DFT results

## TiPdGe (P-62m), (10-10) surface, ending in Pd over Ge
r²SCAN results
vacuum work function: 4.4 eV

## Ni$_{4}$Al$_{3}$Si(211) surface (Im-3m), non-spin-polarized
r²SCAN results
vacuum work function: 4.7 eV

## La$_{2}$Mg$_{4}$RhIr(001) surface (Amm2), terminated by La over 2 Mg
r²SCAN results
vacuum work function: 2.7 eV

## MnAuSn(111) surface (F-43m), terminated by Sn over Au
r²SCAN results
vacuum work function: 4.3 eV

## Ni$_{2}$ZnP(011) surface (Pnma), non-spin-polarized
r²SCAN results
vacuum work function: 4.2 eV

## Li$_{3}$Au$_{13}$(110) surface (Im-3m)
r²SCAN results
vacuum work function: 4.1 eV

## Ho$_{2}$CuGe$_{6}$(011) surface (Amm2), terminated by Ge over Ho, Ge and Ge
r²SCAN results
vacuum work function: 4.1 eV

## PtNi$_{3}$(100) surface (I4/mmm), d$_{slab}$ = 7.2 Å
GGA-PBEsol results
vacuum work function: 5.2 eV